compound, space group, theory, result
rocksalt cesium chloride, -, r2SCAN, unit-cell volume (8 atoms) 344.3 Å³; volume per atom 43.04 Å³
Na2LiAg3C6, R32, HISS, "unit-cell volume (hexagonal axes, Z = 3) 730.0 Å³; volume per atom 20.28 Å³"
CNb2Si, Pmmn, PBE, unit-cell volume (Z = 2) 114.2 Å³
Ca2Lu2O5, P4/mmm, SOGGA, unit-cell volume (9 atoms) 134.7 Å³
EuGeS4Zn, Fddd, r2SCAN+D4, unit-cell volume 5024 Å³; number of atoms in the cell 224
Co5Nb, Cmmm, r2SCAN, unit-cell volume 140.4 Å³; number of atoms in the cell 12
Zr2CN, P4/mmm, PET-MAD-S 1.6 (machine-learned potential), unit-cell volume (Z = 1) 50.42 Å³
CSc3Zn, Pm-3m, r2SCAN, unit-cell volume 90.70 Å³; number of atoms in the cell 5
As2BaCd2S6, Cmce, r2SCAN+rVV10, unit-cell volume (Z = 4) 1069 Å³
Ba2In4IrPd, Amm2, r2SCAN, unit-cell volume 427.4 Å³; number of atoms in the cell 16
AsCu2In8Li2P3S8, Pm, PET-OMat-S (machine-learned potential), unit-cell volume (Z = 1) 575.0 Å³
Ag2GeSiSr, Fmm2, PET-OMAD-S (machine-learned potential), unit-cell volume 402.7 Å³; number of formula units Z 4
CoCuNi, P3m1, PBEsol, unit-cell volume (Z = 1) 32.05 Å³; volume per atom 10.68 Å³
As2Li2Mg, C2/m, r2SCAN+rVV10, unit-cell volume (10 atoms) 172.6 Å³
NaMgAs, P4/nmm, WC, unit-cell volume 138.8 Å³; number of atoms in the cell 6
NiV, P21/m, MEAM (force field), unit-cell volume 49.79 Å³; number of atoms in the cell 4; volume per atom 12.45 Å³